According to DFT-r2SCAN, Y12Co6Bi [Im-3] has a width of the hyperbolic range of photon energy of 0.00 eV, a chroma C* of 2, a lightness L* of 77, a redness a* of 0.00, a yellowness b* of -2 and a least plasma energy over polarisations of 1.17 eV.

According to DFT-r2SCAN, intermetallic PdGa₃ [P4₂/mnm] has a width of the hyperbolic range of photon energy of 0.00 eV, a chroma C* of 4, a lightness L* of 83, a redness a* of -4, a yellowness b* of -2 and a least plasma energy over polarisations of 3.84 eV.

According to DFT-r2SCAN, the molybdenum germanide MoGe₂ [Pnma] has a width of the hyperbolic range of photon energy of 0.00 eV, a chroma C* of 2, a lightness L* of 75, a redness a* of -1, a yellowness b* of -2 and a share of sunlight that a flat surface absorbs of 54 %.